Calculations on LaO4Sb in C2/c, no. 15 with LDA yield an electron effective mass m* of 0.43 m_0.

Calculations on AgLaOSe in P4/nmm, no. 129 with PBEsol yield an electron effective mass m* of 0.24 m_0.

With r2SCAN, we obtain for GePd3Si2Ti2Zr in Cm, no. 8 (remark: doubtful) an electron effective mass m* of 1.02 m_0.

With rev-vdW-DF2, we obtain for Cl6OSTi in P-1, no. 2 (at a pressure of 2 GPa) an electron effective mass m* of 1.92 m_0.

With r2SCAN, we obtain for Ge4Se3SnTe2 in I4mm, no. 107 an electron effective mass m* of 0.18 m_0.

With r²SCAN+U, we obtain for GeHfO6V in P42nm, no. 102 an electron effective mass m* of 12.00 m_0.

Calculations on S2Sc2Te in Immm, no. 71 (+1.5% biaxial strain parallel to (001)) with HSE06 yield an electron effective mass m* of 0.62 m_0.

With r²SCAN+rVV10, we obtain for Sm2Te3 in Pnma, no. 62 an electron effective mass m* of 0.38 m_0.

Calculations on C4H8CuN2O6 in P21/c, no. 14 with r²SCAN+rVV10 yield an electron effective mass m* of 11.00 m_0.

Calculations on C36H34O4 in P-1 with r²SCAN+rVV10 yield an electron effective mass m* of 1.40 m_0.

With r2SCAN, we obtain for Ra2SrPoO6 in R-3 an electron effective mass m* of 0.51 m_0.

With r²SCAN+rVV10, we obtain for Nd(HSeO3)(SeO3)·2H2O in P212121, no. 19 an electron effective mass m* of 4.00 m_0.

With r²SCAN+rVV10, we obtain for PtRb2Se2 in Immm, no. 71 an electron effective mass m* of 0.66 m_0.

Calculations on LiLuOS in P4/nmm, no. 129 with PBEsol yield an electron effective mass m* of 0.36 m_0.

With SCAN, we obtain for K2O in R-3m an electron effective mass m* of 0.44 m_0.

With r2SCAN, we obtain for ordered Ba0.5Ca0.5F2 in Cmc21, no. 36 an electron effective mass m* of 0.66 m_0.

With PBEsol, we obtain for MgS6Zn5 in C2/m, no. 12 (remark: doubtful: two programs disagree under PBEsol) an electron effective mass m* of 0.54 m_0.

Calculations on CaPS3 in C2/m, no. 12 with rev-vdW-DF2 yield an electron effective mass m* of 0.73 m_0.

Calculations on Rb2GaSb2 in Pnma with r²SCAN+rVV10 yield an electron effective mass m* of 0.84 m_0.

With LAK, we obtain for Au2BiK4P in Amm2, no. 38 ([100] axis strained uniaxially by +2%) an electron effective mass m* of 0.46 m_0.

With r²SCAN+D3(BJ), we obtain for Au2MgSe4 in I41/a, no. 88 an electron effective mass m* of 0.75 m_0.

Calculations on Ag2CuHF6 in Pmn21 with r2SCAN yield an electron effective mass m* of 3.60 m_0.

With PBEsol, we obtain for ordered Mg0.4Hg0.6S in I-4m2, no. 119 an electron effective mass m* of 0.11 m_0.

Calculations on CdNa2O6Pd2 in C2/m, no. 12 with r2SCAN yield an electron effective mass m* of 2.20 m_0.

With r2SCAN, we obtain for Ba2Cl4Cu4O11Te4 in P-1, no. 2 an electron effective mass m* of 5.50 m_0.

With optPBE-vdW, we obtain for ordered GeSe0.75Te0.25 in Pm, no. 6 ([010] axis strained uniaxially by -1.6%) (remark: doubtful) an electron effective mass m* of 0.33 m_0.

Calculations on CuInGa4Te8 in P-42m with r²SCAN+rVV10 yield an electron effective mass m* of 0.24 m_0.

Calculations on AlAsAu2Se4 in I-4, no. 82 with PBEsol (remark: doubtful) yield an electron effective mass m* of 0.31 m_0.

Calculations on CH4N2O in Pnma, no. 62 with rVV10 yield an electron effective mass m* of 0.89 m_0.

With r2SCAN, we obtain for CsK3Cd2H8 in P-3m1 an electron effective mass m* of 0.96 m_0.

With mBJ, we obtain for C in C2/m, no. 12 ([100] axis strained uniaxially by -1%) an electron effective mass m* of 0.45 m_0. Measurements on unstrained C (diamond, Fd-3m) find an electron mass of 0.386 m_e (single crystal, conductivity, time-resolved cyclotron resonance).

With r²SCAN+rVV10, we obtain for BiS2 in C2/m an electron effective mass m* of 0.50 m_0.